DFT results

CaAu3Sn3 (space group P2_1/m) by DFT (r2SCAN) → volume of the conventional unit cell (14 atoms) 332.4 Å³, volume per atom 23.74 Å³